DFT results

Q: What does LDA give for SrSiF<sub>6</sub> [No. 148]?
A: The unit-cell volume (hexagonal axes, Z = 3) is 305.9 Å³.

Q: What does PBEsol give for RbLiPtF6 [P312]?
A: The unit-cell volume (Z = 1) is 149.1 Å³.

Task: estimate the r2SCAN+rVV10 result for SrC<sub>6</sub> [No. 194].
Answer: unit-cell volume (14 atoms) 158.5 Å³

Task: estimate the PBE result for CuAuI<sub>4</sub> [No. 15].
Answer: unit-cell volume 1010 Å³, number of atoms in the cell 24 and volume per atom 42.07 Å³

Task: estimate the r2SCAN result for Gd2Pd3Pt3 [Im-3m].
Answer: unit-cell volume 559.0 Å³ and number of atoms in the cell 32

Task: estimate the vdW-DF3-opt1 result for AgZnGe [F-43m].
Answer: unit-cell volume (12 atoms) 224.8 Å³ and volume per atom 18.73 Å³

Task: estimate the PBEsol result for Li<sub>2</sub>SnGeTe<sub>4</sub> [No. 42] (remark: doubtful: it relaxed to a cell whose proportions differ from the given one's by over 8%).
Answer: unit-cell volume 948.2 Å³, number of formula units Z 4 and volume per atom 29.63 Å³

Task: estimate the r2SCAN result for Nb<sub>7</sub>Si<sub>8</sub>PO<sub>32</sub> [No. 42].
Answer: unit-cell volume (Z = 4) 2052 Å³ and volume per atom 10.69 Å³